Computed values

Task: estimate the r2SCAN+rVV10 result for Cs3Sn2I5Cl2 [I4/mmm].
Answer: centre of gravity of the occupied I 5p states with respect to the top of the valence band -2.89 eV, number of electrons in occupied 3p states per Cl atom 5.6 and centre of gravity of the occupied Cl 3p states with respect to the top of the valence band -3.56 eV

Task: estimate the r2SCAN+rVV10 result for MnSbS2Br [C2/m].
Answer: centre of gravity of the occupied S 3p states with respect to the top of the valence band -3.32 eV, number of electrons in occupied 4p states per Br atom 5.6 and centre of gravity of the occupied Br 4p states with respect to the top of the valence band -2.84 eV